Computed values

- Ba₂SrI₆ (P6̄2m), temp. 300 K: r²SCAN+rVV10 frequency below which heat is carried (50%) 29 cm-1, frequency below which heat is carried (90%) 85 cm-1
- orthorhombic calcium zirconium trioxide (Pnma), temp. 300 K: DFT-r2SCAN frequency below which heat is carried (50%) 79 cm-1, frequency below which heat is carried (90%) 272 cm-1